DFT results

a dielectric-dependent hybrid + SOC predicts that β-Al1.25In0.25Ga0.5O3/β-Al0.5Ga1.5O3 on β-Al1.25In0.25Ga0.5O3(−201) (remark: this method failed a lab check: barrier for holes) has a hole barrier from the first layer into the second of -0.058 eV.